Calculated properties

r2SCAN+rVV10 gives CsNaVSe3 in Cmcm a mean binding energy of Na of 2.18 eV.